First-principles data

r²SCAN run on amorphous TeO2, As on Te's site, mean over sites (remark: the same calculation in HSE06 failed its lab check; a learned potential made the glass) finished: (+1/0) level relative to the valence band maximum = 1.86 eV, (0/−1) level relative to the valence band maximum = 0.39 eV, (+1/−1) level relative to the valence band maximum = 1.12 eV
r²SCAN with HSE06 band edges run on BaSr2O3 (Immm), Sr vacancy (remark: further charges may be stable) finished: (−1/−2) level relative to the valence band maximum = 0.89 eV, (−1/−2) level's depth below the conduction band minimum = 3.04 eV